{"formula": "Na2ZrBr6", "sg": "R-3", "xc": "r2SCAN+rVV10", "d_NN(Zr–Br) [Å]": 2.64, "d_NN(Na–Br) [Å]": 2.92}
{"formula": "Fm-3m Li3Sb(110) on F-43m CdTe(110)", "xc": "r2SCAN+rVV10 with HSE06 band edges", "E_v(Li3Sb) - E_v(CdTe) [eV]": 1.06, "E_c(Li3Sb) - E_c(CdTe) [eV]": 0.796}
{"formula": "FrCdCmTe3", "sg": "No. 63", "xc": "r2SCAN+rVV10", "total magnetic moment [μB per formula unit]": 0.00}
{"formula": "USnO4", "sg": "I41/amd", "xc": "PBEsol", "volume [A^3/atom]": 14.9}